Calculated properties

According to DFT (r2SCAN), Ga3AlSb4 in No. 215 has a Frohlich mass (hole) of 0.31 m_e and an electron Fröhlich mass of 0.15 m_e.
At the DFT (r2SCAN) level, Hf7ZrO16 in No. 1 shows a Frohlich mass (hole) of 2.3 m_e and an electron Fröhlich mass of 2.7 m_e.
At the DFT (r2SCAN) level, MgWO4 in No. 13 shows a Frohlich mass (hole) of 2.5 m_e and an electron Fröhlich mass of 2.2 m_e.
At the DFT (r2SCAN) level, RuTe2 in Pa-3 shows a Frohlich mass (hole) of 0.99 m_e and an electron Fröhlich mass of 0.27 m_e.
At the DFT (r2SCAN) level, corundum-type Mg4Ta2O9 in No. 165 shows a Frohlich mass (hole) of 3.7 m_e and an electron Fröhlich mass of 1.4 m_e.
According to DFT (r2SCAN), 1T-HfS2 has a Frohlich mass (hole) of 1.2 m_e and an electron Fröhlich mass of 0.82 m_e.
At the DFT (r2SCAN) level, HfTi3O8 in No. 2 shows a Frohlich mass (hole) of 2.9 m_e and an electron Fröhlich mass of 12 m_e.